* VMnRh6 (space group P4/mmm): r2SCAN meta-GGA ⟨q_Bader⟩(V) 1.31 e, ⟨q_Bader⟩(Mn) 0.90 e, ⟨q_Bader⟩(Rh) -0.37 e
* CuAuTeSe3 (space group P21/m), electrons: HSE06 + spin-orbit coupling maximum PF/τ at room temperature 3.7 ×10¹⁰ W/(m K² s), maximum PF/τ at 600 K 9.7 ×10¹⁰ W/(m K² s), maximum PF/τ at 900 K 18 ×10¹⁰ W/(m K² s)
* Cs4Cu3AuTe14Se2 (space group #1): r2SCAN+rVV10 formation energy -0.42 eV/atom
* Ba3Bi (space group #11): r2SCAN+rVV10 slope of ln(magnetic moment) vs. ln(volume) 0.07, K 14.1 GPa
* Ca2Pt3Ge5 (space group #36): r2SCAN meta-GGA mean atomic volume 18.3 Å³/atom
* CaCr2O7 (space group P21): r2SCAN meta-GGA single-crystal elastic constant C44 5.7 GPa, single-crystal elastic constant C55 8.2 GPa, single-crystal elastic constant C66 13.1 GPa, single-crystal elastic constant C15 3.6 GPa, single-crystal elastic constant C25 1.8 GPa, single-crystal elastic constant C35 -9.8 GPa
* VTe2 (space group #12): r2SCAN+rVV10 (remark: the magnetic order is undecided) magnetic moment per atom 0.43 μB per atom
* As2SSe2 (space group #166): rVV10 (remark: doubtful: the gap is so narrow that the bands may be inverted) m_e* 0.11 mₑ
* niggliite (PtSn), (0001) slab, terminated by Sn over Pt: r2SCAN meta-GGA work function 3.73 eV
* YPdP (space group #194): HSE06 hybrid DFT calculated energy band gap 0.00 eV
* SrZn11 (space group I41/amd), (312) surface: r2SCAN meta-GGA γ_surf 1.12 J m⁻²
* CdGe2O5 (space group P-1), at 300 K: r2SCAN meta-GGA wavenumber below which modes carry 50% of the heat in a polycrystal with 100 nm grains 91 cm-1, wavenumber below which modes carry 90% of the heat in a polycrystal with 100 nm grains 323 cm-1
* Zn2MnWN4 (space group #121): r2SCAN meta-GGA mean local plus induced spin moment per Mn atom 4.93 μB
* Mg5Te4S (space group #156): r2SCAN+rVV10 shifted to the HSE06 gap calculated absorption edge offset above E_g 0.66 eV, lowest photon energy with direct absorption coefficient α_dir ≥ 10 μm⁻¹ 4.42 eV, direct absorption coefficient at 589 nm 0.00 per μm, limiting efficiency of a 0.5-micrometre-thick solar cell based on the direct absorption spectrum 3.9 %
* NbCo3 (space group P63mc): PBE+D3 lattice constant a 4.660 angstrom, unit-cell parameter c 15.268 angstrom
* Fm-3m Ni(111) on R-3m YOF(0001): r2SCAN+rVV10 (remark: this method failed a lab check: work of separation) work of interfacial separation 0.55 J m⁻²
* TiTaZn2 (space group #123): r2SCAN meta-GGA n(Ti 3d) per atom summed over filled states 3.2, band center ε_3d − E_F of occupied Ti states -1.51 eV, n(Ta 5d) per atom summed over filled states 4.5, band center ε_5d − E_F of occupied Ta states -2.10 eV, n(Zn 3d) per atom summed over filled states 9.9, band center ε_3d − E_F of occupied Zn states -7.32 eV
* LiAl(PO4)(OH) (space group P-1): r2SCAN meta-GGA m_e* (DOS) 0.52 mₑ, conduction band effective density of states N_c at room temperature 9.3e+18 cm^-3, energy offset of the second conduction band from the first 2.68 eV, valence-band hole effective mass 4.2 mₑ, m*_DOS,h 7.9 mₑ, valence-band effective DOS at room temperature 5.6e+20 cm^-3
* Ga2TiO5 (space group C2/c): r2SCAN shifted to the HSE06 gap lowest photon energy with direct absorption coefficient α_dir ≥ 1 μm⁻¹ 4.29 eV, calculated absorption edge offset above E_g 0.23 eV, lowest photon energy with direct absorption coefficient α_dir ≥ 10 μm⁻¹ 4.68 eV, direct absorption coefficient at 589 nm 0.00 per μm, limiting efficiency of a 0.5-micrometre-thick solar cell based on the direct absorption spectrum 0.0 %
* La2Pd2GeAs (space group P-6m2): r2SCAN meta-GGA ε_2^inter(3 eV) 10, ε_2^inter(5 eV) 8.0
* PdF3 (space group #150): r2SCAN meta-GGA free-carrier plasma frequency 1.59 eV, rms Fermi velocity ⟨v_F²⟩^(1/2) 2.47 ×10⁵ m/s, resistivity–mean free path product (ρλ) 51.4 ×10⁻¹⁶ Ω m², smallest principal plasma frequency 1.47 eV, ω_p,max 1.81 eV, ρ_0λ along the best axis 42.0 ×10⁻¹⁶ Ω m²
* Sr6SeS5 (space group #12), Se self-interstitial: DD-RSH-CAM (0/+2) transition level above the valence band 0.76 eV, (0/+2) transition level below the conduction band 3.38 eV
* La6Sb3As2P (space group #12): r2SCAN+rVV10 formation energy -1.65 eV/atom
* HfTiRuPtSb2 (space group #9), uniaxial strain ε = +1.6% along [010]: HSE06 hybrid DFT calculated energy band gap 1.50 eV
* HfS (space group #109): DFT (PBEsol) (remark: without LO-TO splitting) maximum zone-center phonon frequency (no LO-TO splitting) 360 cm-1
* Ba2CdIn2O6 (space group C2/m): BEEF-vdW (remark: doubtful) harmonic mean of the directional hole effective masses 3.237 mₑ
* C11H10Cl2N4OZn (space group #43): r2SCAN+rVV10 shear modulus of elasticity 6.0 GPa, elastic modulus 16.0 GPa, Poisson's ratio 0.33, calculated density 1.68 g/cm3, K 14.7 GPa, universal elastic anisotropy (A_U) 0.55
* film of VB on Ge (111): r2SCAN meta-GGA γ_int 2.18 J m⁻²
* La4Ge3 (space group I-43d): r2SCAN+rVV10 calculated density 6.29 g/cm3, cohesive energy per atom 5.13 eV/atom, DOS(E_F) 0.03 per eV per atom
* Ag2CdSe4 (space group #88): DFT-LDA DOS near E_F (about ±0.4 eV) 0.376 states/eV per atom
* Pb5SSe2Te2 (space group #166): PET-OMat-S (machine-learned potential) mean atomic volume 31.5 Å³/atom
* UO2 (space group Fm-3m), neutral U vacancy, 24-atom cell, O-rich: DFT (PBEsol) ΔE_f -6.25 eV